First-principles data

We ran PET-OMat-S (machine-learned potential) on MnAlSi (Pnma) and found that its lowest ω_opt(Γ) (< 0 if imaginary) is 168.8 cm-1.
We ran DFT (r2SCAN) on the (223) surface of Nd3MoCr2B12 (C2/m) and found that its surface energy is 2.3 J m⁻².
When the NiPdO3(1 1 0) surface (Cmmm) is calculated with DFT (r2SCAN), the surface energy is 1.1 J m⁻².
When BaIr4Se8 (C2/m) is calculated with DFT (r2SCAN), the shear modulus is 50.0 GPa, the Young's modulus is 128 GPa, the Poisson ratio is 0.28, the density is 9.16 g/cc, the bulk modulus is 97.3 GPa and the elastic anisotropy index Aᵁ is 0.33.
We ran DFT (r2SCAN) on La3Ag2Au (Cmmm) and found that its mean atomic volume is 27 A^3/atom.
We ran hybrid DFT (HSE06) on a C-site vacancy adjacent to P replacing Si in 4H-SiC and found that its (0/-) acceptor level above the valence band is 2.40 eV and its (0/-) acceptor level below the conduction band is 0.74 eV.
When RbCrSnSe4 (Pm) is calculated with r²SCAN+rVV10, the C11 is 88.2 GPa, the C12 is 25.0 GPa, the C13 is 11.3 GPa, the C22 is 88.8 GPa, the C23 is 12.2 GPa and the C33 is 43.2 GPa.
When C9H9Br2CuN2 (C2/m) is calculated with r²SCAN + SOC (remark: The undoped crystal's own electrons and holes change the coefficient by 10 μV/K or more up to 10¹⁹ per cm³ at 300 K, up to 10²¹ at 600 K and up to 10²¹ at 900 K, and the second set's often at heavier doping and lower temperature too. Those values, of which some even have their sign reversed, hang on the gap, and on giving electrons and holes the same relaxation time. r2SCAN usually makes a gap too narrow. HSE06 gives these bands a gap of 1.19 eV; The holes are so heavy that they may hop rather than move in bands, which the calculation assumes), the undoped thermopower S at 300 K with relaxation time inversely proportional to the DOS is -486 uV/K, the undoped thermopower S at 600 K with relaxation time inversely proportional to the DOS is -286 uV/K and the undoped thermopower S at 900 K with relaxation time inversely proportional to the DOS is -234 uV/K.
We ran r²SCAN+rVV10 on Na3HoBr6 (R3) (remark: 4f levels left out) and found that its energy above the convex hull is 6 meV per atom and its density is 3.98 g/cc.
We ran DFT (r2SCAN) on LaTaN2S (P4mm) and found that its E_coh (SOC) is 6.46 eV atom⁻¹.
When Na2NiO2 (Cmc21) is calculated with r²SCAN+U, the F_vib(50 K) is 58 meV per atom, the F_vib(100 K) is 57 meV per atom, the F_vib(200 K) is 47 meV per atom, the F_vib(298 K) is 30 meV per atom, the F_vib(600 K) is -62 meV per atom and the F_vib(1000 K) is -240 meV per atom.
When CaMnTi2O6 (P42mc) (at 600 K) is calculated with r²SCAN+U, the frequency at 50% cumulative lattice thermal conductivity for 100 nm grains is 78 cm-1 and the frequency at 90% cumulative lattice thermal conductivity for 100 nm grains is 330 cm-1.